| Compound | Space group | Method | Product of resistivity and electron mean free path along the least favourable axis [×10⁻¹⁶ Ω m²] |
|---|---|---|---|
| La<sub>6</sub>PdAg | I4/mmm, #139 | r²SCAN | 22.0 |